First-principles data

According to r2SCAN+rVV10 shifted to the HSE06 gap, C₃H₅N₉ (space group P-1, #2) has a n(0) of 1.72, an ion-clamped dielectric constant of 2.95, a n(589 nm) of 1.74, a birefringence Δn at long wavelengths of 0.241, a double refraction for 589 nm light of 0.255 and a V_d of 39.
According to r2SCAN+rVV10 shifted to the HSE06 gap, C₁₃H₂₁NaO₄ (space group P1, #1) has a n(0) of 1.62, an ion-clamped dielectric constant of 2.62, a n(589 nm) of 1.64, a birefringence Δn at long wavelengths of 0.117, a double refraction for 589 nm light of 0.135 and a V_d of 34.
According to r2SCAN shifted to the HSE06 gap, LaN₇Si₄Sr (space group P6₃mc, #186) has a n(0) of 2.14, an ion-clamped dielectric constant of 4.57, a n(589 nm) of 2.19, a birefringence Δn at long wavelengths of 0.010, a double refraction for 589 nm light of 0.013 and a V_d of 32.
At the r2SCAN+rVV10 shifted to the HSE06 gap level, C₅H₅ClCuN₃O₂ (space group P2₁/c, #14) shows a n(0) of 1.95, an ion-clamped dielectric constant of 3.81, a n(589 nm) of 2.11, a birefringence Δn at long wavelengths of 0.466, a double refraction for 589 nm light of 0.627 and a direct optical absorption onset E_onset at 1 μm⁻¹ of 1.99 eV.
At the r2SCAN+U shifted to the HSE06 gap level, LaMn₂CmO₆ (space group Pmc2₁, #26) shows a n(0) of 2.38, an ion-clamped dielectric constant of 5.64, a n(589 nm) of 2.61, a birefringence Δn at long wavelengths of 0.123, a double refraction for 589 nm light of 0.249 and a direct optical absorption onset E_onset at 1 μm⁻¹ of 2.43 eV.
At the r2SCAN shifted to the HSE06 gap level, Sr2Zn3F10 (space group C2/m) shows a n(0) of 1.50, an ion-clamped dielectric constant of 2.26, a n(589 nm) of 1.51, a birefringence Δn at long wavelengths of 0.007, a double refraction for 589 nm light of 0.007 and a V_d of 97.
At the r2SCAN+U shifted to the HSE06 gap level, RbK2VF5 (space group Immm) shows a n(0) of 1.46, an ion-clamped dielectric constant of 2.13, a n(589 nm) of 1.47, a birefringence Δn at long wavelengths of 0.009, a double refraction for 589 nm light of 0.011 and a V_d of 69.
At the r2SCAN+rVV10 shifted to the HSE06 gap level, dibismuth triselenide (space group P-3m1, #164) shows a n(0) of 3.90, an ion-clamped dielectric constant of 15.2, a n(589 nm) of 5.40, a birefringence Δn at long wavelengths of 0.196, a double refraction for 589 nm light of 1.024 and a direct optical absorption onset E_onset at 1 μm⁻¹ of 1.38 eV. Experiment gives Bi2Se3 (phase not stated) an electronic permittivity of 29 (in the basal plane, 15 K, infrared reflectance).
At the r2SCAN shifted to the HSE06 gap level, Bi₂FeHf₂Pt (space group I-42d, #122) shows a n(0) of 4.36, an ion-clamped dielectric constant of 19.0, a n(589 nm) of 5.74, a birefringence Δn at long wavelengths of 0.045, a double refraction for 589 nm light of 1.114 and a direct optical absorption onset E_onset at 1 μm⁻¹ of 0.92 eV.
According to r2SCAN+rVV10 shifted to the HSE06 gap, InSe₃Y (space group R3m, #160) has a n(0) of 2.59, an ion-clamped dielectric constant of 6.73, a n(589 nm) of 2.83, a birefringence Δn at long wavelengths of 0.096, a double refraction for 589 nm light of 0.184 and a direct optical absorption onset E_onset at 1 μm⁻¹ of 1.71 eV.
At the r2SCAN+rVV10 shifted to the HSE06 gap level, C12H12N6O2 (space group P21/c) shows a n(0) of 1.83, an ion-clamped dielectric constant of 3.35, a n(589 nm) of 1.90, a birefringence Δn at long wavelengths of 0.406, a double refraction for 589 nm light of 0.489 and a V_d of 15.
According to r2SCAN+U shifted to the HSE06 gap, FeO₈V₃ (space group Cm, #8) has a n(0) of 2.46, an ion-clamped dielectric constant of 6.04, a n(589 nm) of 3.04, a birefringence Δn at long wavelengths of 0.297, a double refraction for 589 nm light of 0.538 and a direct optical absorption onset E_onset at 1 μm⁻¹ of 2.13 eV.